Computed values

- Al2SSe2 in C2/m, monoclinic: HSE06+BSE binding energy of the lowest Q = 0 exciton 0.319 eV
- Ba3Hf2TiO9 in P-3m1, trigonal: HSE06+BSE binding energy of the lowest Q = 0 exciton 0.643 eV, n(589 nm) with excitonic effects 2.300
- CsK2Rb2F5 in C2/m, monoclinic, -2% uniaxial strain parallel to [001]: HSE06+BSE binding energy of the lowest Q = 0 exciton 1.292 eV, spectral position of the lowest-energy bright exciton 6.494 eV, n(589 nm) with excitonic effects 1.499
- anatase HfO2 in I41/amd, -1% uniaxial strain along [001]: HSE06+BSE binding energy of the lowest Q = 0 exciton 0.556 eV, spectral position of the lowest-energy bright exciton 5.759 eV, n(589 nm) with excitonic effects 2.075; vs experiment: unstrained HfO2 (phase not stated): refractive index = 1.95 (infrared)
- Au2SiO3 in P21/m: G0W0+BSE binding energy of the lowest Q = 0 exciton 0.718 eV, spectral position of the lowest-energy bright exciton 2.312 eV
- ZnTiF6 in Fm-3m, cubic, at a pressure of 12 GPa: G0W0+BSE binding energy of the lowest Q = 0 exciton 2.163 eV, spectral position of the lowest-energy bright exciton 6.628 eV, n(589 nm) with excitonic effects 1.537
- C8H7NO2 in P21, at 0.5 GPa: G0W0+BSE binding energy of the lowest Q = 0 exciton 2.369 eV, spectral position of the lowest-energy bright exciton 3.693 eV
- WInO4 in P-3m1, trigonal: HSE06+BSE binding energy of the lowest Q = 0 exciton 1.424 eV, n(589 nm) with excitonic effects 1.971
- Li4CdN2 in C2/m, monoclinic, +2.4% equibiaxial strain in (0001): HSE06+BSE binding energy of the lowest Q = 0 exciton 0.302 eV
- Al2H2FBr3 in P3m1, trigonal: HSE06+BSE binding energy of the lowest Q = 0 exciton 0.693 eV, spectral position of the lowest-energy bright exciton 2.850 eV, n(589 nm) with excitonic effects 2.497
- KNbO3 in P4mm, tetragonal, -1% equibiaxial strain in (110): HSE06+BSE binding energy of the lowest Q = 0 exciton 0.464 eV, spectral position of the lowest-energy bright exciton 3.355 eV, n(589 nm) with excitonic effects 2.404; vs experiment: unstrained KNbO3 (Amm2): refractive index = 2.2 (single crystal, at 633 nm)
- KCuCl2 in I-42d, +0.75% biaxial strain in the (001) plane: HSE06+BSE binding energy of the lowest Q = 0 exciton 0.700 eV, spectral position of the lowest-energy bright exciton 2.319 eV
- Li7TaO6 in R3, rhombohedral: G0W0+BSE binding energy of the lowest Q = 0 exciton 1.912 eV, spectral position of the lowest-energy bright exciton 5.297 eV, n(589 nm) with excitonic effects 1.900
- KTlHfF6 in P312, trigonal: HSE06+BSE binding energy of the lowest Q = 0 exciton 1.720 eV, spectral position of the lowest-energy bright exciton 4.481 eV, n(589 nm) with excitonic effects 1.683
- KIn2F7 in Cmmm: HSE06+BSE binding energy of the lowest Q = 0 exciton 1.220 eV, spectral position of the lowest-energy bright exciton 4.972 eV, n(589 nm) with excitonic effects 1.559
- CsHO in Cmc21, -1.5% biaxial strain in the (001) plane: G0W0+BSE binding energy of the lowest Q = 0 exciton 0.688 eV, n(589 nm) with excitonic effects 1.782